First-principles data

[r²SCAN+rVV10] Y3NiSn5 (space group No. 189): unit cell volume (Z = 1) = 216.6 Å³, volume per atom = 24.07 Å³
[r2SCAN] YNbO2(TeO3)2 (space group No. 64): unit cell volume (Z = 8) = 1341 Å³, volume per atom = 13.97 Å³
[PBEsol] In3Ga2P3As2 (space group No. 160): unit cell volume (hexagonal axes) = 729.6 Å³, number of formula units Z = 3, volume per atom = 24.32 Å³
[r2SCAN] ZrNiIr (space group No. 194): unit cell volume = 89.76 Å³, number of atoms in the cell = 6
[PBE] KCoS2 (space group R-3m): unit cell volume (hexagonal axes, Z = 3) = 222.8 Å³
[PBEsol] CoNi2Pd3 (space group R32): unit cell volume (hexagonal axes) = 229.9 Å³, number of atoms in the cell = 18
[PET-MAD-S 1.6 (machine-learned potential)] YOs2Si2 (space group No. 139): unit cell volume (10 atoms) = 166.5 Å³
[r2SCAN] OsAsTe (space group No. 43): unit cell volume = 966.7 Å³, number of atoms in the cell = 48